First-principles data

## Ca10Pt7Si3 (P63/mcm), (10-11) surface, ending in half a plane of Pt over Si, Ca, CaPt, Ca, Ca, Ca, Pt, PtSi, Pt, Ca, Ca, Ca, CaPt, Ca, Si, 2 Pt and Si
r2SCAN meta-GGA results
tensile surface stress τ averaged over in-plane directions: 0.5 N/m

## CsCdAuS2 (Cmme), (111) surface, ending in half a plane of Cs over half a plane of Au, half a plane of Cs and Cd
r2SCAN+rVV10 results
tensile surface stress τ averaged over in-plane directions: 0.2 N/m

## Ge2AsTe4 (C2/m), (20-1) surface, ending in Te over Ge
r2SCAN+rVV10 results
tensile surface stress τ averaged over in-plane directions: 0.1 N/m

## ZrBi (Cmcm, orthorhombic), (0 2 1)-oriented surface, Bi termination above Zr and Zr
r2SCAN meta-GGA results
tensile surface stress τ averaged over in-plane directions: 0.5 N/m

## Ca3Ga4Ge2 (C2/m, monoclinic), (2 0 1)-oriented surface, half a layer of Ca termination above Ga
r2SCAN meta-GGA results
tensile surface stress τ averaged over in-plane directions: 0.0 N/m

## HfMnSi (Pnma, orthorhombic), (0 0 1)-oriented surface, Mn termination above Si
r2SCAN meta-GGA results
tensile surface stress τ averaged over in-plane directions: 1.0 N/m

## Cr4AlB6 MAB phase, (0 0 1)-oriented surface, half a layer of Cr termination above AlB6
r2SCAN meta-GGA results
tensile surface stress τ averaged over in-plane directions: 0.8 N/m

## YV6Sn6 (P6/mmm), (0001) surface, ending in half a plane of Sn over Sn
r2SCAN meta-GGA results
tensile surface stress τ averaged over in-plane directions: 2.9 N/m

## wurtzite-stannite Cu2CdSiSe4, (0 1 0)-oriented surface, 2 Se termination above 2 Cu
r2SCAN meta-GGA results
tensile surface stress τ averaged over in-plane directions: 0.3 N/m

## TmCd3 (Cmcm, orthorhombic), (0 1 0)-oriented surface, Cd termination above Tm
r2SCAN meta-GGA results
tensile surface stress τ averaged over in-plane directions: 0.6 N/m

## YTaN2 (Pnma), (100) surface, ending in YTa over N
r2SCAN meta-GGA results
tensile surface stress τ averaged over in-plane directions: -1.8 N/m

## NaVSe2 (R-3m), (01-12) surface, ending in Se over NaV
r2SCAN meta-GGA results
tensile surface stress τ averaged over in-plane directions: 0.8 N/m

## Ga2SnTe (I-42d, tetragonal), (1 1 0)-oriented surface, half a layer of Ga2SnTe termination above Ga2SnTe and Ga2SnTe
r2SCAN+rVV10 results
tensile surface stress τ averaged over in-plane directions: 1.6 N/m

## Zr2Ta3Ir (P6_3/mmc, hexagonal), (10-10)-oriented surface, half a layer of Ir termination above 2 Ta
r2SCAN meta-GGA results
tensile surface stress τ averaged over in-plane directions: 0.9 N/m

## Al6C3N2 (R-3m, rhombohedral), (01-12)-oriented surface, N termination above 2 Al
r2SCAN meta-GGA results
tensile surface stress τ averaged over in-plane directions: 3.8 N/m

## Zr4AlC3 (P6_3/mmc, hexagonal), (10-10)-oriented surface, Al (out of Zr2AlC2) termination above 2 Zr (out of Zr4C2), 2 C (out of Zr2AlC2), Zr2Al (out of Zr2AlC2), Zr2C2 (out of Zr4C2), Zr2C2 (out of Zr2AlC2) and Zr2AlC2
r2SCAN meta-GGA results
tensile surface stress τ averaged over in-plane directions: 1.0 N/m